First-principles data

At the r²SCAN level, SnCrAgS4 [Imma] (at 600 K) shows a median MFP of heat-carrying phonons of 25 nm, a v_median of heat-carrying phonons of 2.3 km/s and a median relaxation time τ of the heat carriers of 11 ps.
At the r²SCAN+rVV10 with HSE06 band edges level, Pt (110)/TlBr (110) (remark: this method failed a lab check: a barrier's change between two metals on one substrate) shows a barrier height Φ_Bn of 0.719 eV and a barrier height Φ_Bp of 1.13 eV.
At the HSE level, Pb substituting for Sn in ZnSnPAs [I212121] (25% Pb) shows a lattice parameter along the a axis of 5.776 Å, a length of lattice vector b of 5.807 Å, a c lattice constant of 11.64 Å and a mean dopant–neighbour distance over the 4 closest atoms of 2.641 Å.
At the r²SCAN level, Zn5AgMg6 [Cmmm] shows a product of resistivity and electron mean free path along the least favourable axis of 11.2 ×10⁻¹⁶ Ω m².
According to r²SCAN, Sn3Hg3Se2Te4 [C2/m] (C2/m order with 33% unlike pairs) has an average DOS within approximately ±0.4 eV of the Fermi level of 0.400 states/eV per atom and an energy relative to the Cm ordering of 6.359 meV atom⁻¹.
According to r²SCAN, Ni2CoTi [P4/mmm] has a product of resistivity and electron mean free path along the least favourable axis of 24.8 ×10⁻¹⁶ Ω m² and a spin polarization of the current of -20 %.
According to r²SCAN+rVV10 with HSE06 band edges, the 2D heterostructure WSSe/MgAl2Se4 (remark: this method failed a lab check: barrier for holes) has a valence-band edge of MgAl2Se4 above that of WSSe of -0.163 eV.
At the GGA-PBEsol level, CdHgZnTe3 [Pmm2] shows a Hill-averaged shear modulus G_H of 16.71 GPa, a VRH Young's modulus of 44.52 GPa, a Poisson's ratio ν_H in the Hill approximation of 0.332, a longitudinal wave velocity of the polycrystalline aggregate of 3.179 km/s and a polycrystalline shear wave velocity of 1.594 km/s.